r²SCAN predicts that AgCu<sub>4</sub>Ge<sub>3</sub>Sr<sub>2</sub> in P-4m2, #115 has a formation energy of -0.31 eV per atom.